Simulation summary

With SevenNet-0 (machine-learned potential), we obtain for trigonal Al2GaSb3 [P3m1, trigonal] a unit cell volume of 181.3 Å³, a number of formula units Z of 1 and a volume per atom of 30.22 Å³.